Computed values

When Ta2Sb3As (P1) is calculated with r²SCAN, the volume of the unit cell is 128.8 Å³ and the number of formula units Z is 1.
We ran r2SCAN+U on Li2MnZrO4 (I-4m2) and found that its unit cell volume is 167.4 Å³ and its number of formula units Z is 2.
We ran HSE on Ca9Sc2O12 (C2/m) and found that its conventional cell volume (92 atoms) is 1264 Å³.
We ran r²SCAN on Au2Ag12In5 (C2/m) and found that its unit cell volume is 728.5 Å³ and its number of atoms in the cell is 38.
When hcp Cu is calculated with PET-MAD-S 1.6 (machine-learned potential), the cell volume is 22.90 Å³, the number of atoms in the cell is 2 and the volume per atom is 11.45 Å³.
We ran GGA-PBEsol on SrCoSb (P6_3/mmc) and found that its volume of the conventional unit cell is 145.7 Å³ and its number of atoms in the cell is 6.
When CaF2 (Fm-3m) is calculated with GGA-PBEsol, the unit cell volume (Z = 4) is 158.6 Å³.
When La2AgAu (Amm2) is calculated with r²SCAN, the cell volume V is 225.4 Å³ and the number of atoms in the cell is 8.
When Sc4BiSe3 (I4/mmm) is calculated with r²SCAN, the unit cell volume (16 atoms) is 356.4 Å³.
When Sc12Ni5In (Immm) is calculated with r²SCAN, the unit cell volume (Z = 2) is 708.8 Å³.
When V3Cr2B6 (Cmmm) is calculated with r²SCAN, the unit cell volume (22 atoms) is 183.7 Å³.
When Ti8CO (Fm-3m) is calculated with HSE, the volume of the conventional unit cell is 578.9 Å³, the number of formula units Z is 4 and the volume per atom is 14.47 Å³.